According to LDA, h-BN (P6_3/mmc, No. 194) has a volume of the unit cell of 34.72 Å³ and a number of atoms in the cell of 4.
According to GGA-PBEsol, Cs2 O8 S2 Sr1 (R-3m, No. 166) has a volume of the unit cell (hexagonal axes, 39 atoms) of 638.9 Å³.